Simulation summary

Formula; Space group; Functional; Unit cell volume [Å³]; Number of formula units Z; Volume per atom [Å³]
tetragonal CaPtCuGa2; P4/nmm, no. 129; r²SCAN; 182.6; 2; 18.26